Computed values

Calculations on cubic InP in F-43m, cubic (-2.4% uniaxial strain along [110]) with TPSS yield a CBM effective mass of 0.05 m₀. Experiment gives unstrained InP (zincblende, F-43m) an electron mass of 0.08 m_e (298 K). With PBEsol, we obtain for PbSb2O6-type SrSb2O6 a CBM effective mass of 0.40 m₀. Calculations on BiI2Br in Pnma with r²SCAN+D3 yield a CBM effective mass of 0.71 m₀. Calculations on cubic BAs in F-43m, cubic (+2.4% biaxial strain in the (111) plane) with PBE+D2 yield a CBM effective mass of 0.32 m₀. Calculations on tetragonal ZnBa2N2 in I4/mmm, tetragonal with GLLB-SC yield a CBM effective mass of 0.68 m₀. With r²SCAN+rVV10, we obtain for rhombohedral SbTeI in R3m, rhombohedral a CBM effective mass of 0.37 m₀. With WC, we obtain for spinel Mg2SiO4 (+2.4% uniaxial strain along [001]) a CBM effective mass of 0.37 m₀. With PBEsol, we obtain for tetragonal ZnBeS2 in P-4m2, tetragonal (-3.6% uniaxial strain along [001], other dimensions held) a CBM effective mass of 0.59 m₀.